DFT results

AgGeSiP3 (space group Cm) by DFT-r2SCAN (remark: without LO-TO splitting) => highest optical phonon frequency at Γ 503 cm^-1
CaAu10Zn2 (space group Fmmm) by DFT-r2SCAN => Fermi-level DOS projected onto Ca 3d orbitals (per eV per Ca atom) 0.25, Fermi-level DOS projected onto Au 5d orbitals (per eV per Au atom) 0.072, Fermi-level DOS projected onto Zn 3d orbitals (per eV per Zn atom) 0.008
TbNiSn (space group Pnma) by DFT-r2SCAN => NN Ni–Sn separation 2.59 angstrom, NN Tb–Ni separation 3.00 angstrom
Y2CoFeCSi2 (space group Cm) by DFT (LDA) (remark: doubtful: it includes the strain energy of another functional's geometry) => formation energy -0.81 eV atom⁻¹
indium monoantimonide-I by vdW-DF2 => stiffness matrix element C33 41.7 GPa, stiffness matrix element C44 20.6 GPa, stiffness matrix element C66 20.6 GPa; vs lab value: C44 30.2 GPa (cubic ZnS structure)
Sm2Ti2O5S2 (space group I4/mmm), N dopant on a S site (N_S) by DFT-HSE06 (remark: further charges may be stable; 4f levels left out) => (0/1-) level relative to the valence band maximum 0.21 eV, (0/1-) level's depth below the conduction band minimum 1.76 eV
Pnma Ni2Si(100) on P4/nmm BiOI(001) by r2SCAN+rVV10 => minimum interfacial distance 2.48 angstrom, interface dipole barrier 0.171 eV
orthorhombic Mo2C(010) on cubic ZnS(110) by r2SCAN+rVV10 (remark: this method failed a lab check: work of separation) => work of separation 2.14 J/m^2
Cu2GeSTe2 (space group Imm2), uniaxial [001] strain of +1.5% by DFT-PBEsol (remark: without LO-TO splitting) => highest optical phonon frequency at Γ 300 cm^-1
FeB4O7 (space group Cmcm) by HSE06, on the structure from r2SCAN+U => ε_inf 3.16
CsNBr (space group P-3m1) by r2SCAN+rVV10 => unsigned quadrupole coupling constant (QCC) of N 5.64 MHz, highest NQR transition frequency for N 4.23 MHz, EFG tensor eigenvalue V_zz for Br 0.54 ×10²¹ V/m², EFG asymmetry parameter η at the Br site 0.00, unsigned quadrupole coupling constant (QCC) of Br 4.01 MHz, highest NQR transition frequency for Br 2.01 MHz
K2Re3S6 (space group C2/c), carriers: electrons by HSE06 with spin-orbit coupling where it matters, over all directions => electron band mass 2.63 mₑ
Ag4Cl2IBr (space group I-4) by DFT-r2SCAN => hole effective mass (harmonic mean over directions) 0.720 mₑ
botallackite (dicopper chloride trihydroxide) by r2SCAN+rVV10 => electron effective mass parallel to the layers 3.3 mₑ, electron density-of-states effective mass 9.0 mₑ, N_c at 300 K 6.7e+20 per cm³, CB1–CB2 separation within the CBM spin channel 0.00 eV, effective mass of a hole (m*_h) 3.9 mₑ, m_h* (∥ layers) 2.8 mₑ
BaRu2In9 (space group P6/mmm) by DFT-r2SCAN => In 5p orbital occupancy per atom 2.0, centroid of the occupied In 5p PDOS (E_F = 0) -3.01 eV
NbVCo2Sb2 (space group P-4m2) by DFT-r2SCAN => formation energy -0.25 eV atom⁻¹
BNbO4 (space group F-43m), +2% (001) biaxial strain by r2SCAN+D3(BJ) => lowest ω_opt(Γ) (< 0 if imaginary) 36.67 cm^-1, ⟨ε_∞⟩ 2.703, long-wavelength refractive index n_∞ averaged over polarisation directions 1.644, n_e − n_o -0.034
BaH2 (space group P63/mmc), holes by r2SCAN with spin–orbit coupling => thermopower at 600 K for a doping level of 1e+18 cm⁻³ 528 μV/K, thermopower at 600 K for a doping level of 1e+19 cm⁻³ 331 μV/K, thermopower at 600 K for a doping level of 1e+20 cm⁻³ 145 μV/K, thermopower at 600 K for a doping level of 1e+21 cm⁻³ 52 μV/K
EuZn2Sn2 (space group P4/nmm) by DFT-r2SCAN => EFG tensor eigenvalue V_zz for Eu 3.71 ×10²¹ V/m², EFG asymmetry parameter η at the Eu site 0.00, unsigned quadrupole coupling constant (QCC) of Eu 80.9 MHz, highest NQR transition frequency for Eu 24.3 MHz
NbMo7 (space group P4/mmm) by PET-OMat-S (machine-learned potential) => Voigt–Reuss–Hill shear modulus 102.7 GPa, modulus of elasticity (Hill average) 269.4 GPa, stiffness matrix element C11 369.0 GPa, stiffness matrix element C12 199.7 GPa, stiffness matrix element C13 147.2 GPa, stiffness matrix element C33 419.6 GPa
beta-trisilicon tetranitride (space group P6_3/m), Ga dopant on a Si site (Ga_Si) by DFT-HSE06 (remark: further charges may be stable) => emission FWHM at 300 K for electron capture in charge state 0 0.67 eV
NaBi3V2O10 (space group P1) by DFT-r2SCAN => C24 -7.8 GPa, C25 -2.2 GPa, C26 -23.9 GPa, C34 0.8 GPa, C35 -4.5 GPa, C36 9.5 GPa
Y3Mn2C6 (space group P6_3/m) by DFT-r2SCAN => bulk modulus B_0 140 GPa
fluorite-structured BaF2(111) with a Re(0001) overlayer by r2SCAN+rVV10 (remark: this method failed a lab check: a work of adhesion's change between two substrates) => work of separation 0.64 J/m^2, work of adhesion (limited to the metal's work of cohesion) 0.64 J/m^2, equilibrium wetting angle θ_eq 143 °